First-principles data

When alpha-ZrSi is calculated with GGA-PBE, the volume of the unit cell is 142.1 Å³, the number of atoms in the cell is 8 and the volume per atom is 17.76 Å³.